| formula | symmetry | theory | result |
|---|---|---|---|
| PbMgSSe | P3m1, #156 | PET-MAD-S 1.6 (machine-learned potential) | volume of the unit cell (4 atoms) 94.66 Å³ |
| Zr6CO5 | P4/mmm, #123 | SevenNet-l3i5 (machine-learned potential) | volume of the unit cell 159.3 Å³; number of atoms in the cell 12; volume per atom 13.28 Å³ |
| TaW7 | I4/mmm | PET-MAD-S 1.6 (machine-learned potential) | volume of the unit cell (16 atoms) 258.5 Å³ |
| GaAl3PAs3 | Cm, #8 | rMS-RPBEl | volume of the unit cell 364.9 Å³; number of formula units Z 2; volume per atom 22.80 Å³ |
| α-Zr2N2S | - | r²SCAN+rVV10 | volume of the unit cell (5 atoms) 72.45 Å³ |
| Co3PdCu2 | P3m1, #156 | MACE-MPA-0 (machine-learned potential) | volume of the unit cell 73.09 Å³; number of formula units Z 1 |
| NaInO2 | R-3m, #166 | r2SCAN meta-GGA | volume of the unit cell (hexagonal axes) 148.3 Å³; number of formula units Z 3 |
| NaSrHfNbO6 | F-43m, #216 | B1WC | volume of the unit cell (40 atoms) 514.3 Å³ |